First-principles data

DFT (r2SCAN) run on ZrNb (P4/nmm) finished: unit cell volume = 82.42 Å³, number of formula units Z = 2
DFT (r2SCAN) run on Pd2S3 (Pmmn) finished: unit cell volume = 223.6 Å³, number of formula units Z = 2
DFT-PBEsol run on VNbO4 (Imm2) finished: unit-cell volume (Z = 2) = 211.1 Å³, volume per atom = 17.59 Å³
DFT-PBEsol run on TaTi3CN3 (P-6m2) finished: unit-cell volume = 91.76 Å³, number of atoms in the cell = 8
hybrid DFT (HSE06) run on LaInZnSe3 (P21/m) finished: volume of the conventional unit cell = 373.1 Å³, number of atoms in the cell = 12
DFT-PBEsol run on BaAgZn6 (P4/mmm) finished: unit cell volume (8 atoms) = 158.7 Å³
HISS run on CaTaN2 (R-3m) finished: unit cell volume (hexagonal axes, 12 atoms) = 142.1 Å³
r²SCAN+rVV10 run on YbYI5 (Cmcm) finished: conventional cell volume = 1077 Å³, number of formula units Z = 4
r²SCAN+rVV10 run on PbSnSe2 (P4/nmm) finished: volume of the unit cell (8 atoms) = 222.4 Å³
DFT (r2SCAN) run on AgRhS2 (P-3m1) finished: unit-cell volume = 68.80 Å³, number of atoms in the cell = 4
OFR2 run on Pb2AlNbO6 (Fm-3m) finished: unit-cell volume (40 atoms) = 479.3 Å³, volume per atom = 11.98 Å³
r²SCAN+rVV10 run on KDyTe2 (R-3m) finished: unit-cell volume (hexagonal axes) = 416.9 Å³, number of formula units Z = 3
DFT-PBE run on HfZrNb2O8 (P-4m2) finished: volume of the unit cell = 132.7 Å³, number of formula units Z = 1, volume per atom = 11.06 Å³
DFT-PBE run on Cs2ZrTe3 (Cmcm) finished: volume of the unit cell (24 atoms) = 1369 Å³
DFT (r2SCAN) run on BaGe6N8 (Imm2) finished: volume of the unit cell = 415.2 Å³, number of formula units Z = 2
DFT (r2SCAN) run on VO2 (vanadium dioxide) (P-1) finished: unit cell volume = 139.9 Å³, number of formula units Z = 4, volume per atom = 11.66 Å³